Simulation summary

With GGA-PBEsol, we obtain for AuAg [Pm, no. 6] a cell volume of 100.6 Å³ and a number of atoms in the cell of 6.